Computed values

When MgMoSe₄ in C2/c is calculated with DFT (LDA), the theoretical energy band gap is 0.00 eV.
We ran DFT (r2SCAN) on RbAsF6 in R-3 and found that its As NQCC (absolute value) is 2.77 MHz, its highest-frequency As NQR line is 1.39 MHz, its fluorine electric field gradient (Vzz) is 19.6 ×10²¹ V/m² and its F quadrupolar asymmetry parameter ηQ is 0.07.
We ran PET-OMAD-S+D3(BJ) (machine-learned potential) on BeCdHgSe₃ in Cm and found that its lowest optical-branch frequency at the BZ center (negative for an imaginary mode) is 28.22 cm-1, its average κL at room temperature is 1.657 W/m-K and its isotropic average of the lattice thermal conductivity tensor at room temperature in the absence of isotopic disorder is 1.671 W/m-K.
We ran DFT (LDA) on IrPtSn₄ in P4/mmm and found that its stiffness matrix element C44 is 40.78 GPa, its Poisson's ratio νH in the Hill approximation is 0.364, its aggregate compressional wave velocity VP is 4.065 km s⁻¹, its polycrystalline shear wave velocity is 1.878 km s⁻¹ and its elastic Debye temperature θD is 226.3 K.
We ran r2SCAN+U+rVV10 on Li₂Mn₂Br₇ in C2/m and found that its Mn–Br nearest-neighbor distance is 2.49 Å and its Li–Br nearest-neighbor distance is 2.63 Å.
We ran PBEsol+SOC on LaLuFe₂O₆ in R32 and found that its electronic density of states near the Fermi level (within about 0.4 eV) is 0.618 states/eV per atom, its largest local magnetic moment (spin contribution) is 3.101 μ_B and its largest orbital moment magnitude on any atom is 0.066 μ_B.
We ran hybrid DFT (HSE06) on a nearest-neighbor O_N–Si_N pair in β-trisilicon tetranitride (remark: some electrons of O_N–Si_N(-4) may be the host's own; O_N–Si_N(-4) may not be converged; the host may rearrange around O_N(-3); some electrons of O_N(-3) may be the host's own) and found that its pair binding energy (> 0 is attractive) for (O_N–Si_N)⁴⁻ formed from O_N³⁻ + Si_N⁻ is 0.10 eV.
We ran DFT (r2SCAN) on ScTi₂PtN in I4/mcm and found that its elastic stiffness constant C11 is 329 GPa, its elastic stiffness constant C12 is 109 GPa, its elastic stiffness constant C13 is 129 GPa, its elastic stiffness constant C33 is 308 GPa, its elastic stiffness constant C44 is 96.7 GPa and its elastic stiffness constant C66 is 109 GPa.
When Sb3O2S3 in I4/mmm is calculated with r2SCAN+rVV10, the enthalpy of formation is -0.68 eV per atom.
When GaZr2Te4 in P2/m is calculated with r2SCAN+rVV10, the theoretical energy band gap is 0.00 eV.
When Mg₂Pd₂In in Immm is calculated with DFT (r2SCAN), the imaginary dielectric function ε2 (interband only) at 0.5 eV is 66, the imaginary dielectric function ε2 (interband only) at 0.75 eV is 39, the imaginary dielectric function ε2 (interband only) at 1 eV is 15, the imaginary dielectric function ε2 (interband only) at 1.25 eV is 10, the imaginary dielectric function ε2 (interband only) at 1.5 eV is 8.6 and the imaginary dielectric function ε2 (interband only) at 2 eV is 6.2.
When MgZrCoNi in F-43m is calculated with DFT (r2SCAN), the electronic DOS at the Fermi energy is 0.42 per eV per atom.
We ran hybrid DFT (HSE06) on Fe₂GeO₅ in Cmcm and found that its theoretical lowest direct bandgap is 3.75 eV.
When ordered VW₂.₅Mo₂.₅ in C2/m is calculated with DFT (r2SCAN), the Fermi-level density of states g(EF) in the presence of SOC is 0.44 per eV per atom.
We ran DFT (r2SCAN) on AgZnPS₄ in Pna2₁ and found that its maximum longitudinal piezoelectric stress coefficient is 0.18 C/m², its maximum longitudinal piezoelectric strain coefficient is 3.2 pC/N, its largest shear piezoelectric modulus d is 6.7 pC/N, its magnitude of dh is 0.9 pC/N, its maximum longitudinal piezoelectric voltage coefficient is 41.2 mV m/N and its maximum thickness-mode electromechanical coupling coefficient k_t² is 0.5 %.
When TiP-type zirconium monophosphide is calculated with DFT (r2SCAN), the TCR at room temperature is 0.39 % per K, the volume resistivity at 77 K is 3.5 μΩ-cm, the resistivity of a 8 nm nanowire along the most favorable of the three axes at room temperature is 47 μΩ-cm, the current-weighted average electron MFP ⟨ℓ⟩ at room temperature is 9.1 nm, the Drude relaxation time at room temperature is 16 fs and the electronic thermal conductivity from the Wiedemann–Franz law at room temperature is 25 W/m-K.
When a film with its surfaces parallel to the (001) planes of YFe₄Sn₆ (thickness ≈ 9 Å, indices referred to the ordered cell, Si substituted for the outermost Sn) is calculated with hybrid DFT (HSE06), the theoretical energy band gap is 0.00 eV.
When N_S in Tb₂Ti₂O₅S₂ in I4/mmm (defect formation energy minimized over growth conditions) is calculated with r2SCAN with HSE06 band edges, the formation energy with the Fermi level at midgap is 2.81 eV.
We ran DFT (r2SCAN) on Sc₄Cu₂AuAl in R-3m and found that its PDOS(EF) of scandium 3d orbitals per eV per atom of Sc is 0.80, its PDOS(EF) of copper 3d orbitals per eV per atom of Cu is 0.13, its PDOS(EF) of gold 5d orbitals per eV per atom of Au is 0.055 and its PDOS(EF) of aluminum 3p orbitals per eV per atom of Al is 0.34.
When CdFe3(CO3)4 in P1 is calculated with r2SCAN+U, the electron effective mass is 0.90 m_0.
We ran DFT (r2SCAN) on V₅Zn in C2/m and found that its electron occupation of the 3d subshell per vanadium atom is 4.0, its DOS-weighted average of E − EF over occupied V 3d states is -1.49 eV, its electron occupation of the 3d subshell per zinc atom is 9.9 and its DOS-weighted average of E − EF over occupied Zn 3d states is -7.29 eV.
When Ba₂FePbO₆ in Fm-3m (at 9 gigapascals) is calculated with TM (remark: not the ground state), the mean atomic volume is 13.2 Å³/atom.
When Pt₂Bi₂Te in P2₁/m is calculated with r2SCAN+rVV10, the electron occupation of the 5d subshell per platinum atom is 9.0, the DOS-weighted average of E − EF over occupied Pt 5d states is -3.36 eV, the electron occupation of the 6s subshell per bismuth atom is 1.9, the DOS-weighted average of E − EF over occupied Bi 6s states is -10.88 eV, the electron occupation of the 6p subshell per bismuth atom is 3.0 and the DOS-weighted average of E − EF over occupied Bi 6p states is -3.30 eV.
When neutral V_Co in L21 Co₂ZrAl (at the Co-rich extreme) is calculated with DFT (r2SCAN), the E_f (unrelaxed) is 1.33 eV and the total moment difference (final − initial) is 1.9 μ_B.
We ran DD-RSH-CAM on Te on Zn's site in ZnTe in F-43m and found that its ZPL energy for hole capture by the -1 charge state is 1.67 eV and its average phonon energy for hole capture in charge state -1 is 9 meV.
We ran hybrid DFT (HSE06) on SrMgAl2 in R3m and found that its theoretical energy band gap is 0.00 eV.
When K₂TiTeO₆ in Fm-3m is calculated with hybrid DFT (HSE06), the enthalpy of formation is -1.96 eV per atom.
We ran r2SCAN+rVV10 on Sc₂(SeO₃)(SeO₄)(TeO₃) in P2₁/c and found that its bulk modulus is 45 GPa.
When Clᵢ in orthorhombic germanium disulphide in Fdd2 is calculated with the study of a defect (r2SCAN, against HSE06's band edges), the ΔHf of the defect at EF = E_VBM + Eg/2 in its most favorable growth limit is 1.62 eV and the interstitial formation energy at mid-gap (elemental reference) is 0.42 eV.
When a (001)-oriented Si₂BP surface in I-42d (terminated by half a plane of BP, with 2 Si beneath, from the bulk band edges) is calculated with hybrid DFT (HSE06), the surface IP is 5.49 eV.
We ran r2SCAN+rVV10 on PdPt₃S₈ in R-3m and found that its bulk modulus is 47 GPa.
We ran DFT (r2SCAN) on Sc₂MgIr₃ in Cmmm and found that its lightness in the CIE L*a*b* color space is 79, its CIE 1976 a* coordinate is 2, its colour coordinate b* is 13 and its chroma in the CIE L*a*b* colour space is 13.